First-principles data

Formula  Symmetry  Method  Remark  Result
Ag8Hg8MnSb7Se16  #1  r²SCAN+rVV10  -  unit cell volume (Z = 1) 1076 Å³
PuPd2Si2  I4/mmm  r2SCAN  not the ground state  cell volume V 171.9 Å³; number of atoms in the cell 10; volume per atom 17.19 Å³